Crystal, Space group, System, Method, Remark, Result
AgScSe2, P3m1, on the lattice of AgAlSe2, SCAN, -, mean electron mass 0.63 m_e
YZrIn, P63/mmc, -, r2SCAN, -, "density of states within about 0.2 eV of the Fermi level 1.399 states/eV per atom; Drude plasma energy (mean over directions) 3.462 eV; Drude plasma energy (in the basal plane) 2.432 eV; Drude plasma energy (along c) 4.912 eV; resistivity times mean free path, ρλ (mean over directions) 12.59 10⁻¹⁶ Ω m²; resistivity times mean free path, ρλ (in the basal plane) 22.27 10⁻¹⁶ Ω m²"
Ge5Si3C6, #8, "Al replacing Si (Al_Si) (site 3 of 3), 1-in-9 replacement", r2SCAN, -, substitution energy 0.0 eV
hexagonal RbMgF3, #194, H in an interstitial position (H_i), DD-RSH-CAM, -, transition level above valence band (+1/-1) 9.87 eV; transition level below conduction band (+1/-1) 3.73 eV
Y4Pd3Si, #25, -, r2SCAN, -, energy of formation -0.9 eV/atom
Bi2Se3, #12, electron transport, r2SCAN with spin–orbit coupling, "The undoped crystal's own electrons and holes change the coefficient by 10 μV/K or more up to 10¹⁸ per cm³ at 600 K and up to 10¹⁹ at 900 K, and the second set's often at heavier doping and lower temperature too. Those values hang on the gap, and on giving electrons and holes the same relaxation time. r2SCAN usually makes a gap too narrow. HSE06 gives these bands a gap of 0.57 eV", Seebeck coefficient at 600 K (doping 1e+18 per cm³) -259 μV/K; Seebeck coefficient at 600 K (doping 1e+19 per cm³) -268 μV/K; Seebeck coefficient at 600 K (doping 1e+20 per cm³) -117 μV/K; Seebeck coefficient at 600 K (doping 1e+21 per cm³) -16 μV/K
CsNiScF6, #74, -, r2SCAN+U, -, "electrons per atom (filled shells, F 2p) 5.7; band centre from the valence band top (filled shells, F 2p) -3.33 eV"
La3Al3Ge2, #63, -, r2SCAN, -, reflectance (450 nm) 46 %; reflectance (550 nm) 46 %; reflectance (633 nm) 49 %; reflectance (650 nm) 50 %
Tb4Co3Ga16, #123, -, r2SCAN, -, states at the Fermi level 0.16 per eV per atom
Na3Pb2TaSe6, #12, -, r2SCAN+rVV10, -, calculated least direct gap 0.92 eV; calculated band gap with spin-orbit coupling 0.79 eV
LaPdSn5, #123, -, r2SCAN, -, quadrupole coupling size (Pd) 3.03 MHz; highest NQR line (Pd) 0.909 MHz
Ca4Ru, #221, -, r2SCAN, -, lowest optical phonon at the zone centre (negative if imaginary) 46.47 cm⁻¹
amorphous Fe74P16Ti10, -, -, r2SCAN, a learned potential made the glass; this method failed its lab check, vibrational thermal conductivity at 300 K 0.87 W/(m K)
4H-BaSrMn2O6, -, -, HSE06, -, calculated band gap 3.4 eV
Au4In3, #139, -, r2SCAN, -, density 13.2 g/cm³
TeSe2, #3, -, r2SCAN+rVV10, -, mean Bader basin volume (Te) 32.5 Å³; mean Bader basin volume (Se) 27.6 Å³
rhombohedral CaC6, -, electron transport, r2SCAN with spin–orbit coupling, "The undoped crystal's own electrons and holes change the coefficient by 10 μV/K or more up to 10²⁰ per cm³ at 300 K, up to 10²¹ at 600 K and up to 10²¹ at 900 K, and the second set's often at heavier doping and lower temperature too. Those values hang on the overlap, and on giving electrons and holes the same relaxation time. r2SCAN can close a real gap. HSE06 gives these bands no gap", Seebeck coefficient at 300 K (doping 1e+18 per cm³) -2 μV/K; Seebeck coefficient at 300 K (doping 1e+19 per cm³) -2 μV/K; Seebeck coefficient at 300 K (doping 1e+20 per cm³) -2 μV/K; Seebeck coefficient at 300 K (doping 1e+21 per cm³) -1 μV/K
Ni3Ge2O5(OH)4, P31m, -, r2SCAN+U+rVV10, -, exfoliation energy 42.2 meV/Å²
Na2IrF6, #136, -, r2SCAN, -, "electrons per atom (filled shells, Ir 5d) 6.4; band centre from the valence band top (filled shells, Ir 5d) -3.34 eV; electrons per atom (filled shells, F 2p) 5.6; band centre from the valence band top (filled shells, F 2p) -4.57 eV"
Cs2Pr2PaS6, #12, -, r2SCAN+rVV10, 4f levels left out, energy above hull 24 meV/atom; density 4.38 g/cm³; net moment without 4f moments 1 μB per formula unit; formation energy with spin-orbit coupling -2.048 eV/atom
SbTeSe, #12, -, r2SCAN+rVV10, -, states at the Fermi level 0.019 per eV per atom
Na2H4TeO6, #12, -, r2SCAN+rVV10, -, energy of formation -1.4 eV/atom
PdAu, #166, (11-20) in-plane biaxial strain of +1.5%, EAM (force field), -, volume 16 Å³/atom
Y4IrZn3, P4/mmm, -, r2SCAN, -, "electrons per atom (filled shells, Y 4d) 2.4; band centre from the Fermi level (filled shells, Y 4d) -2.02 eV; electrons per atom (filled shells, Ir 5d) 8.1; band centre from the Fermi level (filled shells, Ir 5d) -2.48 eV; electrons per atom (filled shells, Zn 3d) 9.9; band centre from the Fermi level (filled shells, Zn 3d) -7.25 eV"
monazite-type LaAsO4, P21/c, -, r2SCAN, without LO-TO splitting, top optical phonon 866 cm-1
Ag3Mg(AsO4)2, #1, -, r2SCAN, -, hole mass (at 15° from the normal to the ac plane) 4.3 m_e; hole mass (at 8° from the normal to the ab plane) 11 m_e; hole mass (at 15° from a) 25 m_e
Ni2AuZn4, I4/mmm, -, r2SCAN, -, absorption of a small sphere in water (400 to 700 nm) 18 μm²/μm³; absorption of a small sphere in water (700 to 1350 nm) 4.0 μm²/μm³
PbFCl-type CaHCl, -, -, r2SCAN+rVV10, -, largest acousto-optic figure of merit for longitudinal sound 7.23 10⁻¹⁵ s³/kg; largest Brillouin figure n⁷p²/ρv 172 10⁻⁹ m² s/kg; change of the mean refractive index with pressure 10.43 10⁻³ per GPa; largest stress-optic coefficient 3.48 per TPa
UBi, R-3m, -, r2SCAN+rVV10, -, absorption of a small sphere in water (400 to 700 nm) 12 μm²/μm³; absorption of a small sphere in water (700 to 1350 nm) 5.9 μm²/μm³
MnVCl6, P1, -, r2SCAN+U+rVV10, -, hole mass within layers 7.0 m_e; hole density of states mass 6.0 m_e; effective density of valence states at 300 K 3.7e+20 per cm³; distance to the next valence band of its spin 0.09 eV; distance to the valence top of the other spin 1.04 eV
Tl6SCl4, #128, -, r2SCAN+rVV10, -, bulk modulus 23 GPa
NiPaIrO6, #102, -, r2SCAN+U, -, energy of formation -2.1 eV/atom